Simulation summary

Calculations on an oxygen self-interstitial (Oᵢ) in MgHf₂O₅ [#63] with r²SCAN with HSE06 band edges yield a (+2/+1) level relative to the valence band maximum of 0.50 eV, a (+2/+1) level's depth below the conduction band minimum of 5.95 eV, a (+1/0) level relative to the valence band maximum of 0.77 eV, a donor ionization energy (+1/0) of 5.69 eV, an acceptor ionization energy (0/−1) of 3.09 eV and a (0/−1) level's depth below the conduction band minimum of 3.36 eV.